Simulation summary

Compound  Space group  Theory  Result
NaGeP  P6$_{3}$mc, no. 186  r2SCAN+rVV10  volumetric mass density 3.30 g/cc; energy above the convex hull of competing phases -14 meV per atom; cohesive energy (E$_{coh}$) 3.29 eV per atom
Ga$_{2}$Ni$_{6}$Nd$_{3}$  Im$\bar{3}$m, no. 229  DFT-r2SCAN  average Bader volume of Nd 20.6 Å3; average Bader volume of Ni 14.3 Å3; average Bader volume of Ga 16.9 Å3
InLi$_{2}$SbBr$_{6}$  R$\bar{3}$, no. 148  r2SCAN+rVV10  energy separation between the two highest valence bands 1.68 eV
AuPd$_{5}$Sr$_{8}$  I$\bar{4}$, no. 82  DFT-r2SCAN  single-crystal elastic constant C16 0.5 GPa